- HfPtSi [Pnma, no. 62], neutral hafnium vacancy, Hf-rich: r²SCAN unrelaxed formation energy 3.95 eV, change of net moment 0.0 μB
- Co₂ClF₃ [C2/m, no. 12]: r2SCAN+U+rVV10 hole mass (along b) 0.56 m_e
- LaNiAgSi₂ [P4/nmm, no. 129]: r²SCAN interband ε2 (0.5 eV) 45, interband ε2 (0.75 eV) 25, interband ε2 (1 eV) 21, interband ε2 (1.25 eV) 22, interband ε2 (1.5 eV) 18, interband ε2 (2 eV) 15
- Ba₃ZnO [I4/mcm, no. 140]: r²SCAN volume 32.0 Å³ per atom
- Ba₂InSbS₅ [Cmc2₁, no. 36], p-type conduction: HSE06 + spin-orbit coupling Seebeck coefficient at 900 K (doping 1e+18 per cm³) 677 μV/K, Seebeck coefficient at 900 K (doping 1e+19 per cm³) 478 μV/K, Seebeck coefficient at 900 K (doping 1e+20 per cm³) 282 μV/K, Seebeck coefficient at 900 K (doping 1e+21 per cm³) 94 μV/K
- Ruddlesden-Popper Sr₂TiO₄: HSE06 with spin-orbit coupling where it matters, over all directions mean electron mass 0.63 electron masses
- TiRh₄Zn₂Ge [P4/mmm, no. 123], -1% biaxial strain in the (001) plane: HSE density of states within about 0.2 eV of the Fermi level 0.191 states/eV per atom, energy relative to the unstrained cell 2.666 meV/atom, mean in-plane stress, positive in tension -3.079 GPa
- LiHSe [P-1], on the lattice of InHSe: HSEsol calculated smallest direct gap 2.483 eV
- SrYCuSe₂S [Cmcm, no. 63], at 300 K: r²SCAN median speed (heat carriers along the best direction) 1.7 km/s, median lifetime (heat carriers along the best direction) 7.4 ps
- Sc₂ZrP₂ [P4/mbm, no. 127]: r²SCAN plasma frequency 2.55 eV, rms Fermi velocity 2.68 ×10⁵ m/s, resistivity times mean free path 22.4 ×10⁻¹⁶ Ω m², lowest plasma frequency 2.25 eV, highest plasma frequency 3.06 eV, resistivity times mean free path along best axis 15.8 ×10⁻¹⁶ Ω m²
- Se₉₄As₆ glass: r2SCAN+rVV10 (remark: a learned potential made the glass; this method failed its lab check; its conductivities tend to be low) Allen-Feldman thermal conductivity at 300 K 0.136 W/(m K), thermal diffusivity at 300 K 0.107 mm²/s
- C₁₆H₆O₁₀Ti₂ [I4₁22, no. 98]: r2SCAN+rVV10 field gradient Vzz (Ti) -6.25 ×10²¹ V/m², field gradient's asymmetry (Ti) 0.20, quadrupole coupling size (Ti) 37.3 MHz, highest NQR line (Ti) 7.97 MHz
- Ti₃PdPt₂ [Cmmm, no. 65]: r²SCAN sizes of spin moments (with spin-orbit coupling, Ti) 0.62 μB
- Pd3P2Se6S2 [P-3m1]: r2SCAN+rVV10 energy above hull 13 meV/atom, cohesive energy 3.59 eV/atom, density 4.69 g/cm³
- Ba₂AgTeO₆ [I4/m, no. 87]: r²SCAN sizes of spin moments (with spin-orbit coupling, Ag) 0.40 μB
- C4H4N8O2 [P21/c], at 4.5 GPa: PET-OMAD-S+D3(BJ) (machine-learned potential) lowest optical phonon at the zone centre (negative if imaginary) 75.84 cm⁻¹
- C12H10AgN3O5 [C2]: r2SCAN+rVV10 hole mass (normal to the ab plane) 2.7 m_e
- TiSn₂NbSe₃S₅ [Pm, no. 6]: PBEsol+DMFT largest lasting moment of a d shell in the paramagnet 0.151 μB, largest instantaneous moment of a d shell 1.662 μB, mass enhancement of the quasiparticles 1.104
- amorphous Bi44Te56 oxide: r2SCAN+rVV10 (remark: a learned potential made the glass; this method failed its lab check; its conductivities tend to be low) Allen-Feldman thermal conductivity at 300 K 0.464 W/(m K), thermal diffusivity at 300 K 0.229 mm²/s
- Li₂BaTiO₄ [I4̄2m, no. 121]: HSE06+BSE binding energy of the lowest direct exciton 1.613 eV, energy of the lowest bright exciton 4.934 eV, refractive index at 589 nm with excitons 1.981
- DyPd₂Ge [Pnma, no. 62]: r²SCAN unscreened plasma energy of free electrons 2.37 eV, least unscreened plasma energy over polarisations 1.95 eV, lowest plasmon 13.37 eV, sunlight absorbed by an opaque piece 46 %, daylight through a 10 nm film 23 %, width of hyperbolic range 0.00 eV
- Ag2SnS2Te [Imm2]: GGA-PBEsol energy of formation -0.18 eV per atom
- Zr₄TiIn₅ [P4/mmm, no. 123]: SevenNet-0 (machine-learned potential) energy of formation -0.29 eV per atom
- CaBeNbN₃ [P2₁/m, no. 11]: r2SCAN shifted to the HSE06 gap refractive index at long wavelengths 2.78, electronic permittivity 7.70, refractive index at 589 nm 3.23, birefringence at long wavelengths 0.518, birefringence at 589 nm 1.014, onset of direct absorption at 1 per μm 2.01 eV
- RbAt [Fm-3m]: HSE calculated band gap 3.95 eV
- CsBiN [C2/m, no. 12]: r2SCAN+rVV10 mean Bader charge (Cs) 0.72 e, mean Bader charge (Bi) -0.52 e, mean Bader charge (N) -0.20 e
- KPaO3 [R-3c]: r2SCANh volume 16.3 Å³ per atom
- Cd2ZnSSe2 [P3m1]: MACE-MPA-0 (machine-learned potential) energy of formation -0.66 eV per atom
- Ta₂Mo₃S₁₀ [Cm, no. 8], freestanding sheet, 2 layers: rVV10 cleavage energy 0.52 J/m²
- LuScNi2Al4 [Amm2], 1 + 1 superlattice: r²SCAN density of states within about 0.4 eV of the Fermi level 0.404 states/eV per atom
- TlPuO₃ [Fd3̄m, no. 227]: r²SCAN energy above hull 115 meV/atom, cohesive energy 5.10 eV/atom, density 9.24 g/cm³, formation energy with spin-orbit coupling -2.365 eV/atom
- BaMoFeP2 [I-4m2]: r²SCAN elastic constant (C11) 133 GPa, elastic constant (C12) 71.3 GPa, elastic constant (C13) 58.6 GPa, elastic constant (C33) 119 GPa, elastic constant (C44) 38.0 GPa, elastic constant (C66) 78.9 GPa